Calculated properties

Ca5CdSe6 (C2/m); r2SCAN+rVV10; electron mass (at 2° from the normal to the bc plane) 0.34 m_e; electron mass (at 2° from c) 0.41 m_e; electron mass (along b) 0.42 m_e
Mn2ThO6 (C2/m); r2SCAN+U; electron mass (along b) 0.37 m_e; electron mass (along c) 5.1 m_e
Cu₃TaTeS₃ (R3m, no. 160); r²SCAN; electron mass (in the ab plane) 1.2 m_e; electron mass (along c) 1.1 m_e
Rb₃MnSc₃S₈ (R3̄m, no. 166); r2SCAN+rVV10; electron mass (in the ab plane) 0.84 m_e; electron mass (along c) 5.6 m_e
MnICl (P2₁/c, no. 14); r2SCAN+U+rVV10; electron mass (along c) 1.0 m_e; electron mass (along b) 1.3 m_e
Cs₂EuI₂Cl₂ (I4/mmm, no. 139); r2SCAN+rVV10; electron mass (in the ab plane) 0.44 m_e
Li6BrCl5 (C2/m); r²SCAN; electron mass (along a) 0.46 m_e; electron mass (along b) 0.46 m_e; electron mass (normal to the ab plane) 0.48 m_e
C₁₃H₁₄Cl₂SiZr (P1̄, no. 2); r2SCAN+rVV10; electron mass (at 16° from b) 4.5 m_e; electron mass (at 16° from a) 5.2 m_e; electron mass (at 8° from the normal to the ab plane) 15 m_e
Y₂ZrS₅ (Pnma, no. 62); r²SCAN; electron mass (along b) 0.53 m_e; electron mass (along c) 1.0 m_e; electron mass (along a) 1.5 m_e
LaZnAsO (R-3m); r²SCAN; electron mass (in the ab plane) 0.27 m_e; electron mass (along c) 2.3 m_e
InGeTe3 (R-3); r2SCAN+rVV10; electron mass (in the ab plane) 0.18 m_e; electron mass (along c) 0.31 m_e
Sn(PO4)F (Pnma); r²SCAN; electron mass (along b) 0.36 m_e; electron mass (along a) 0.54 m_e; electron mass (along c) 0.64 m_e
CdMnPa₂O₈ (C2, no. 5); r²SCAN; electron mass (at 2° from a) 4.0 m_e; electron mass (along b) 5.2 m_e; electron mass (at 2° from the normal to the ab plane) 48 m_e
Ba3Er2O5F2 (I4/mmm); r²SCAN; electron mass (in the ab plane) 0.52 m_e; electron mass (along c) 0.62 m_e
BiPd₂F₁₁ (I4/mcm, no. 140); r²SCAN; electron mass (in the ab plane) 0.70 m_e; electron mass (along c) 0.54 m_e
PuB₂O₆ (C2, no. 5); r2SCAN+rVV10; electron mass (along b) 6.1 m_e